Computed values

Within r2SCAN+rVV10 with HSE06 band edges, the H interstitial in triclinic CuP₁₀ in P1̄, #2 is found to have a zero phonon line (hole capture at charge -1) of 0.96 eV, a relaxation energy (hole capture at charge -1) of 0.26 eV, a mean phonon energy (hole capture at charge -1) of 53 meV, a lower bound on the Huang Rhys factor (hole capture at charge -1) of 4.9, a classical barrier to nonradiative capture (hole capture at charge -1) of 0.46 eV and an emission peak if radiative (hole capture at charge -1) of 0.70 eV.
Within derived from HSE06, and from the study of self-trapping (r2SCAN+rVV10, with the carrier's self-interaction removed), with any spin-orbit correction, monoclinic Sn₃WO₆ in C2/c, #15 is found to have a computed band gap, with any spin-orbit shift, less the depth of the self-trapped electron's level of 1.67 eV.
Lu2Ge2O5 in P-3m1 was studied in r2SCAN+rVV10, where its density equals 7.614 g/cm³, its mean distance to the nearest neighbour equals 2.261 Å, its lattice constant a equals 3.393 Å, its lattice constant c equals 12.58 Å and its mean distance from the Lu site to its 3 nearest neighbours equals 2.104 Å.
Within r2SCAN meta-GGA, monoclinic Li₄AlSbO₆ in C2, #5 is found to have an electron effective mass of 0.66 electron masses.
BaB2S3O13 in Pnma was studied in HSE06 hybrid DFT, where its computed band gap equals 8.5 eV.
Within r2SCAN meta-GGA, ScNb2Pd9 in P4/mmm is found to have a site moments (Nb) of 0.39 μB.
Within rSCAN, CuAgZnGeS4 in I-4 is found to have an electron effective mass of 0.16 electron masses.
cubic Na₃TeH in Pm3̄m, #221 was studied in DFT-LDA (remark: without LO-TO splitting), where its highest zone-center phonon equals 753 cm⁻¹.
Within r2SCAN meta-GGA, orthorhombic MoCuAl₂ in Cmmm, #65 is found to have an electrons per atom (filled shells, Mo 4d) of 5.6, a band centre from the Fermi level (filled shells, Mo 4d) of -2.43 eV, an electrons per atom (filled shells, Cu 3d) of 9.7, a band centre from the Fermi level (filled shells, Cu 3d) of -3.67 eV, an electrons per atom (filled shells, Al 3p) of 2.2 and a band centre from the Fermi level (filled shells, Al 3p) of -4.02 eV.
Within r2SCAN+SOC, free holes in monoclinic Na₂SnTeO₆ in P2₁/c, #14 is found to have a Seebeck coefficient at 600 K (doping 1e+18 per cm³) of 833 μV/K, a Seebeck coefficient at 600 K (doping 1e+19 per cm³) of 635 μV/K, a Seebeck coefficient at 600 K (doping 1e+20 per cm³) of 436 μV/K and a Seebeck coefficient at 600 K (doping 1e+21 per cm³) of 240 μV/K.
Within r2SCAN meta-GGA, tetragonal Y₂BC₂(110) in I4/mmm, #139 is found to have a work function of 2.5 eV.
cubic Ra₂YMoO₆(110) in Fm3̄m, #225 (6.0 Å film) was studied in HISS, where its computed band gap equals 0.0 eV.